DFT results

When AcCuTeO<sub>6</sub> in P312 is calculated with r²SCAN, the closest Te–O contact distance is 1.93 angstrom, the closest Cu–O contact distance is 1.99 angstrom and the closest Ac–O contact distance is 2.53 angstrom.
We ran r²SCAN on NaLiPbO<sub>3</sub> in C2/m and found that its closest Li–O contact distance is 2.12 angstrom, its closest Pb–O contact distance is 2.18 angstrom and its closest Na–O contact distance is 2.36 angstrom.
When Na<sub>5</sub>TaS<sub>4</sub>Cl<sub>2</sub> in Amm2 is calculated with r²SCAN+rVV10, the closest Ta–S contact distance is 2.28 angstrom and the closest Na–Cl contact distance is 2.62 angstrom.
We ran r²SCAN on FePt<sub>12</sub>In<sub>3</sub> in P4/mmm and found that its closest Fe–Pt contact distance is 2.72 angstrom, its d<sub>NN</sub>(Pt–Pt) is 2.72 angstrom and its closest Pt–In contact distance is 2.82 angstrom.
We ran r²SCAN on Mg16PtAl12 in Cm and found that its closest Pt–Al contact distance is 2.57 angstrom, its d<sub>NN</sub>(Al–Al) is 2.64 angstrom, its closest Mg–Pt contact distance is 2.77 angstrom, its closest Mg–Al contact distance is 2.82 angstrom and its d<sub>NN</sub>(Mg–Mg) is 2.97 angstrom.
We ran r²SCAN+U on NaCuZr<sub>2</sub>F<sub>11</sub> in P-1 and found that its closest Cu–F contact distance is 1.91 angstrom, its closest Zr–F contact distance is 1.95 angstrom and its closest Na–F contact distance is 2.20 angstrom.
We ran r²SCAN on Pd3AgZn12 in P4/mmm and found that its closest Pd–Zn contact distance is 2.69 angstrom, its d<sub>NN</sub>(Zn–Zn) is 2.69 angstrom and its closest Ag–Zn contact distance is 2.71 angstrom.
When Fe3Al in P63/mmc is calculated with r²SCAN, the d<sub>NN</sub>(Fe–Fe) is 2.47 angstrom and the closest Fe–Al contact distance is 2.59 angstrom.
When Sc<sub>2</sub>Ti<sub>4</sub>Al<sub>3</sub>N<sub>3</sub> in C2/c is calculated with r²SCAN, the closest Ti–N contact distance is 2.05 angstrom, the closest Sc–N contact distance is 2.24 angstrom and the d<sub>NN</sub>(Al–Al) is 2.69 angstrom.
When KGe2N3 in Cmc21 is calculated with r²SCAN, the closest Ge–N contact distance is 1.78 angstrom and the closest K–N contact distance is 2.70 angstrom.
We ran r²SCAN+rVV10 on C10H9BrO5 in P-1 and found that its closest C–H contact distance is 1.08 angstrom, its closest C–O contact distance is 1.21 angstrom, its d<sub>NN</sub>(C–C) is 1.37 angstrom and its closest C–Br contact distance is 1.89 angstrom.
We ran r²SCAN on PaVCo2H6 in R-3m and found that its closest Co–H contact distance is 1.62 angstrom, its closest V–H contact distance is 1.86 angstrom and its closest Pa–H contact distance is 2.37 angstrom.
When NaTlCeF<sub>6</sub> in P-31c is calculated with r²SCAN, the closest Ce–F contact distance is 2.17 angstrom, the closest Na–F contact distance is 2.31 angstrom and the closest Tl–F contact distance is 2.80 angstrom.
When ScB3O6 in C2 is calculated with r²SCAN, the closest B–O contact distance is 1.33 angstrom and the closest Sc–O contact distance is 2.08 angstrom.
When La<sub>2</sub>Zn<sub>3</sub>Ge in Fmmm is calculated with r²SCAN, the d<sub>NN</sub>(Zn–Zn) is 2.54 angstrom, the closest Zn–Ge contact distance is 2.57 angstrom, the closest La–Zn contact distance is 3.24 angstrom and the closest La–Ge contact distance is 3.27 angstrom.
When BaAgIn in Pnma is calculated with r²SCAN, the closest Ag–In contact distance is 2.90 angstrom and the closest Ba–Ag contact distance is 3.34 angstrom.
We ran r²SCAN on LaNiRh<sub>2</sub> in R-3m and found that its closest Ni–Rh contact distance is 2.51 angstrom, its closest La–Rh contact distance is 3.05 angstrom and its closest La–Ni contact distance is 3.08 angstrom.
When Sr2Pd4Ga3Sb in P-4m2 is calculated with r²SCAN, the closest Pd–Ga contact distance is 2.53 angstrom, the closest Pd–Sb contact distance is 2.66 angstrom and the closest Sr–Pd contact distance is 3.35 angstrom.
When Cs<sub>3</sub>BeBr<sub>5</sub> in I4/mcm is calculated with r²SCAN+rVV10, the closest Be–Br contact distance is 2.20 angstrom and the closest Cs–Br contact distance is 3.55 angstrom.
We ran r²SCAN on SrIrGaAl<sub>3</sub> in Pmma and found that its closest Ir–Al contact distance is 2.37 angstrom, its closest Ir–Ga contact distance is 2.74 angstrom and its closest Sr–Ir contact distance is 3.12 angstrom.
When Ra<sub>2</sub>CdSb<sub>2</sub> in Ibam is calculated with r²SCAN+rVV10, the closest Cd–Sb contact distance is 2.93 angstrom and the closest Ra–Cd contact distance is 3.55 angstrom.
When Ba<sub>2</sub>SrSnN in P4/mmm is calculated with r²SCAN+rVV10, the closest Sr–N contact distance is 2.64 angstrom, the closest Ba–N contact distance is 2.74 angstrom and the closest Ba–Sn contact distance is 3.80 angstrom.
We ran r²SCAN+rVV10 on TlHBr<sub>2</sub> in I4/mcm and found that its closest H–Br contact distance is 1.70 angstrom and its closest Tl–Br contact distance is 3.40 angstrom.
When ZrTi3In3 in P63/m is calculated with r²SCAN, the closest Ti–In contact distance is 2.81 angstrom and the closest Zr–In contact distance is 3.02 angstrom.